CdHg2C3N6 [#12] by HSE06 → unit cell volume (24 atoms) 334.7 Å³, volume per atom 13.95 Å³
calciotantite (CaTa4O11) by rev-vdW-DF2 → unit cell volume 415.7 Å³, number of formula units Z 2, volume per atom 12.99 Å³
TaW2MoS8 [P-6m2] by GFN1-xTB (tight binding) → unit cell volume (12 atoms) 205.7 Å³
BaAlSnH [#156] by PBEsol → unit cell volume (Z = 1) 93.48 Å³, volume per atom 23.37 Å³